monoclinic Rh3Pt6ZnCd2 in C2/m
functional: MACE-MPA-0 (machine-learned potential)
K0: 204 GPa

orthorhombic Na2SrVO(PO4)2 in Pnma
functional: r2SCAN+U
magnetic moment on the vanadium atom: 0.73 Bohr magnetons

HfZrCN in P4/mmm
functional: DFT (PBEsol)
DOS within ~0.2 eV of EF: 0.234 states/eV per atom
mean carrier speed at the Fermi energy: 8.574 10⁵ m/s
Voigt–Reuss–Hill shear modulus: 194.9 GPa
Young's modulus (Voigt–Reuss–Hill average): 469.1 GPa
elastic stiffness constant C11: 512.8 GPa
elastic stiffness constant C12: 167.7 GPa

TlTmSe2 in R-3m
functional: r2SCAN+rVV10
remark: 4f levels left out
calculated logarithmic volume derivative of the minimum direct bandgap: 0.33 eV
bulk modulus B: 48.1 GPa